compound; symmetry; functional; orbital moments (spins along a, Ni) [μB]; orbital moments (spins along a, Mn) [μB]
Ni2MnSi; Fm-3m; r2SCAN + SOC; 0.020; 0.013